Computed values

* WNa5O4N (#36): HSE06 electronic permittivity 2.88, refractive index 1.70, birefringence 0.032, reflectance below the gap 0.067, electronic polarisability 13.7 Å³ per formula unit
* Ca2TiMoO6 (P21/c): r2SCAN+U net moment 0.00 μB per atom
* CuNi14V (#123): r²SCAN volume 10.7 Å³ per atom
* monoclinic zirconia (#14), Ge_Zr–Ti_Zr complex: HSE06 net spin moment (charge +1) 1 μB, net spin moment (charge 0) 0 μB, net spin moment (charge -2) 0 μB, net spin moment (charge -3) 1 μB
* V4Ti4C3N (#107): r²SCAN density of states within about 0.4 eV of the Fermi level 0.628 states/eV per atom
* Zn2TeS (#115): r2SCAN+SOC undoped conductivity over relaxation time (a, 600 K) 1.9e-05 ×10¹⁸ per Ω m s, undoped conductivity over relaxation time (a, 900 K) 0.0020 ×10¹⁸ per Ω m s, undoped conductivity over relaxation time (c, 600 K) 1.8e-05 ×10¹⁸ per Ω m s, undoped conductivity over relaxation time (c, 900 K) 0.0018 ×10¹⁸ per Ω m s
* AlTlPAs (#8), with the lattice vectors of InAlPAs: GW (G0W0@r2SCAN) computed smallest direct gap 1.052 eV
* N2H8NaAlF6 (#225), conduction electrons: HSE06+SOC highest power factor over relaxation time (300 K) 3.1 ×10¹⁰ W/(m K² s), highest power factor over relaxation time (600 K) 8.6 ×10¹⁰ W/(m K² s), highest power factor over relaxation time (900 K) 16 ×10¹⁰ W/(m K² s)
* PtSrSb (#187): r²SCAN computed band gap 0.00 eV
* ZnInF3 (Pm-3m): r2SCAN+rVV10 energy of formation -2.26 eV per atom
* Al3Fe4Si (#123): r²SCAN field gradient Vzz (Si) -0.91 ×10²¹ V/m², field gradient's asymmetry (Si) 0.00
* HgKRbCl4 (#11): r2SCAN+rVV10 energy of formation -1.67 eV per atom